Computed values

formula, space group, case, method, remark, result
SnB2O3F2, P31m, F-on-O antisite, r2SCAN+rVV10 with HSE06 band edges, further charges may be stable, unpaired electrons (charge +1) 0.00; unpaired electrons (charge 0) 1; unpaired electrons (charge -1) 0.00
Cd3Hg3P2Cl6, P-3m1, -, r2SCAN+rVV10, -, "electrons per atom (filled shells, Hg 5d) 9.9; band centre from the valence band top (filled shells, Hg 5d) -5.37 eV; electrons per atom (filled shells, Cd 4d) 10; band centre from the valence band top (filled shells, Cd 4d) -7.20 eV; electrons per atom (filled shells, P 3p) 4.3; band centre from the valence band top (filled shells, P 3p) -1.43 eV"